## PtPdCo₆Zr₈ (P2/m)
EAM (force field) results
volume of the unit cell: 273.4 Å³
number of atoms in the cell: 16

## Hf₃SiO₈ (Cmmm)
DFT (PBE) results
volume of the unit cell (24 atoms): 272.1 Å³
volume per atom: 11.34 Å³

## PtCoMnMg (P-42m)
MACE-MPA-0 (machine-learned potential) results
volume of the unit cell: 224.7 Å³
number of atoms in the cell: 16

## TaLaN₂Te (P4mm)
PET-OMat-S (machine-learned potential) results
volume of the unit cell (Z = 1): 104.7 Å³
volume per atom: 20.93 Å³

## AgCuAl2 (R3m)
DFT (PBE) results
volume of the unit cell (hexagonal axes, Z = 3): 187.1 Å³

## layered perovskite Sr2RuO4 (I4/mmm)
r²SCAN+rVV10 results
volume of the unit cell (14 atoms): 189.8 Å³

## BeB₂S₄ (I-4)
DFT (r2SCAN) results
volume of the unit cell: 198.1 Å³
number of formula units Z: 2
volume per atom: 14.15 Å³

## SnCd₃S₂Se₂ (Pmm2)
DFT (r2SCAN) results
volume of the unit cell: 181.4 Å³
number of formula units Z: 1